Simulation summary

DFT-PBEsol predicts that SiSn (Pnnm) has a mean atomic volume of 26.6 Å^3/atom.

r2SCAN+D3(BJ) predicts that Pt4Se5STe2 (P1) has a mean atomic volume of 21.5 Å^3/atom.